Simulation summary

r²SCAN run on SrBiF5 (space group Pbcm) finished: E_hull = 34 meV per atom, cohesive energy = 4.50 eV/atom, mass per unit volume = 6.02 g cm⁻³, formation energy per atom including spin-orbit coupling = -3.213 eV/atom